TeSeO$_{4}$ (P4$_{2}$/m, tetragonal) by HSE06+D3 → magnetic moment per formula unit 0.00 μB
Na3ScCl6 (P21/c) by r2SCAN+rVV10 → magnetic moment per formula unit 0.00 μB
Ba3YIn2O4 (P-421m) by r²SCAN → magnetic moment per formula unit 0.00 μB
barium indium arsenide Ba$_{3}$InAs$_{3}$ (Pnma, orthorhombic) by r²SCAN → magnetic moment per formula unit 0.00 μB